Task: estimate the r2SCAN with HSE06 band edges result for Ho incorporated on the Ba sublattice in tribarium silicate in I4/mcm (site 8h at 0.18 0.68 0) (remark: further charges may be stable).
Answer: unpaired electrons outside 4f shells (charge +1) 0.00 and unpaired electrons outside 4f shells (charge 0) 1

Q: What does r2SCAN with HSE06 band edges give for Gd incorporated on the Zn sublattice in ZnBe$_2$Se$_3$ in Cc?
A: The unpaired electrons outside 4f shells (charge +1) is 0.00, the unpaired electrons outside 4f shells (charge 0) is 1 and the unpaired electrons outside 4f shells (charge -1) is 0.00.